First-principles data

CaRu2O6 [Pnma] / DFT-r2SCAN / volume of the conventional unit cell (Z = 4): 417.2 Å³